When NaTbSi2O6 (space group P-1) is calculated with r2SCAN+rVV10 (remark: 4f moments left out), the total spin moment is 0.00 μB/formula unit.